DFT-r2SCAN predicts that CdHg3STe3 (Amm2) (+1.6% biaxial strain in the (001) plane, other dimensions held) has a lowest optical phonon at the zone centre (negative if imaginary) of 16.70 cm⁻¹. PET-OMat-S (machine-learned potential) predicts that ScHfMo4 (No. 216) (P = 5 GPa) has a lowest optical phonon at the zone centre (negative if imaginary) of 137.7 cm⁻¹. vdW-DF-C09 gives La2AuZnSi2 (No. 187) a lowest optical phonon at the zone centre (negative if imaginary) of 35.53 cm⁻¹. r2SCAN+D3(BJ) gives 1T-TaS2 (P-3m1) (+2.4% biaxial strain in the (0001) plane, other dimensions held) a lowest optical phonon at the zone centre (negative if imaginary) of 199.6 cm⁻¹.